At the B3LYP level, La10OSe14 [I41/acd] shows a computed direct band gap of 2.84 eV.
At the HSE06 level, K3FeAs2 [Ibam] shows a computed direct band gap of 1.48 eV.
At the HSE06 level, Be4Te3Se [P-4m2] shows a computed direct band gap of 2.62 eV, a computed electronic band gap E_g with SOC included of 2.33 eV and a computed direct band gap with SOC of 2.33 eV.
At the HSE06 level, CaMgZnF6 [P-31c] shows a computed direct band gap of 8.11 eV and a computed electronic band gap E_g with SOC included of 8.08 eV.